ZnBeTe2 (P-4m2, tetragonal) by a model fitted to full electron-phonon transport (PBEsol, on bands fitted to HSE06's, with spin-orbit coupling) → best power factor with holes, as a mean over directions, by a model fitted to full matrix elements 9.0 μW/(cm K²)